Crystal	Symmetry	Method	CBM effective mass [m₀]
Cs3Ge2Br9	#156	r2SCAN+rVV10	0.58